DFT results

monoclinic ZrO2 (P21/c), Zr vacancy / DFT-HSE06 (remark: the host may rearrange around v_Zr(-1); v_Zr can rearrange into a lower defect) / (4-/-) level relative to the valence band maximum: 2.02 eV / (4-/-) level's depth below the conduction band minimum: 3.19 eV
Pd6Cu2Ge (C2/m, #12) / DFT-r2SCAN / average net Bader charge per Pd atom: -0.18 e / average net Bader charge per Cu atom: 0.28 e / average net Bader charge per Ge atom: 0.54 e
Ti2NiPtSn2 (Pm, #6) / DFT-r2SCAN / E_f: -0.7 eV per atom
Hf4Co4Si7 (I4/mmm, #139) / DFT-HSE06 / theoretical bandgap: 0.0 eV
LiTl(NO3)2 (C2/c, #15) / DFT-r2SCAN / E_f: -0.8 eV per atom
BaAg2GeSeS3 (Cm, #8), electrons in the conduction band / r2SCAN + spin-orbit coupling (remark: The undoped crystal's own electrons and holes change the coefficient by 10 μV/K or more up to 10¹⁸ per cm³ at 900 K, and the second set's often at heavier doping and lower temperature too. Those values hang on the gap, and on giving electrons and holes the same relaxation time. r2SCAN usually makes a gap too narrow. HSE06 gives these bands a gap of 1.44 eV) / (S²σ/τ)_max at T = 300 K subject to abs(S) ≥ 100 μV/K: 2.0 ×10¹⁰ W/(m K² s) / (S²σ/τ)_max at T = 600 K subject to abs(S) ≥ 100 μV/K: 5.5 ×10¹⁰ W/(m K² s) / (S²σ/τ)_max at T = 900 K subject to abs(S) ≥ 100 μV/K: 12 ×10¹⁰ W/(m K² s)
V2RuPt (Cmmm, #65) / DFT-r2SCAN / 11 component of the elastic stiffness tensor in Voigt notation: 399 GPa / 12 component of the elastic stiffness tensor in Voigt notation: 188 GPa / 13 component of the elastic stiffness tensor in Voigt notation: 183 GPa / 22 component of the elastic stiffness tensor in Voigt notation: 335 GPa / 23 component of the elastic stiffness tensor in Voigt notation: 190 GPa / 33 component of the elastic stiffness tensor in Voigt notation: 349 GPa
LaRh2PdGa4 (R-3m, #166) / DFT-r2SCAN / ε″ (interband, 3 eV): 9.8 / ε″ (interband, 5 eV): 6.9
WRh3 (P63/mmc, #194), Sr replacing W (Sr_W), 1 in 6 / DFT-PBEsol / electronic density of states near the Fermi level (within about 0.4 eV): 0.704 states/eV per atom
Mg3VN3 (Cmcm, #63) / DFT-r2SCAN / average atomic basin volume of magnesium from Bader analysis: 5.3 Å3 / average atomic basin volume of vanadium from Bader analysis: 15.4 Å3 / average atomic basin volume of nitrogen from Bader analysis: 17.3 Å3
Hg5S4Te (I-4, #82) / MACE-MPA-0 (machine-learned potential) / elastic constant C44: 20.42 GPa / Poisson's ratio νH in the Hill approximation: 0.351 / polycrystalline P-wave velocity: 2.875 km s⁻¹ / shear sound speed (polycrystalline): 1.377 km s⁻¹ / Debye temperature from elastic constants: 150.0 K
rubidium vanadyl phosphate (P212121, #19) / r2SCAN+U and HSE06 / highest polar LO phonon frequency: 1172 cm⁻¹